First-principles data

TiGa₂Al in I4/mmm, no. 139 by r²SCAN => optical dielectric constant (real part, 633 nm) 16, ε_2 at 633 nm 23
FeCo₂ in C2/m, no. 12 by r²SCAN => single-crystal elastic constant C46 27.8 GPa